Simulation summary

Formula; Symmetry; Theory; Quasiparticle residue at the top of the valence band; CBM quasiparticle weight Z
AgCuGa2Te2Se2; C2; GW (G0W0@r²SCAN); 0.72; 0.77
La2SeS2; P-3m1; GW (G0W0@r²SCAN); 0.77; 0.79
NaCuSe; P4/nmm; GW (G0W0@r²SCAN); 0.70; 0.77
Ag2CuAsSe4; I-4; GW (G0W0@HSE06); 0.72; 0.74
stannite Cu2HgSiTe4; I-42m; GW (G0W0@HSE06); 0.76; 0.79
BaCuScTe2S; Cmcm; GW (G0W0@r²SCAN); 0.74; 0.75
CdGeN2; I-42d; GW (G0W0@r²SCAN); 0.77; 0.81
Li8CeO6; R-3; GW (G0W0@r²SCAN); 0.75; 0.62